[r²SCAN+U] Zr2TiO3 [P-6]: unit cell volume (Z = 1) = 72.60 Å³
[DFT (r2SCAN)] V2Fe3Al [Cmmm]: cell volume = 143.6 Å³, number of atoms in the cell = 12
[DFT (r2SCAN)] Nb3Co3AlSnSb [Cm]: volume of the conventional unit cell (18 atoms) = 302.0 Å³
[DFT-LDA] FeB-type HfSi: unit cell volume = 131.1 Å³, number of atoms in the cell = 8, volume per atom = 16.38 Å³
[r²SCAN+U] NaFe(AsO4)F [C2/c]: volume of the conventional unit cell = 388.5 Å³, number of atoms in the cell = 32
[DFT (r2SCAN)] hexagonal VSi2: cell volume = 112.4 Å³, number of atoms in the cell = 9
[DFT (PBE)] Heusler alloy Ru2TiGe: cell volume V = 225.0 Å³, number of formula units Z = 4, volume per atom = 14.06 Å³
[DFT (PBEsol)] NaCl-type YbAs: unit cell volume = 184.9 Å³, number of formula units Z = 4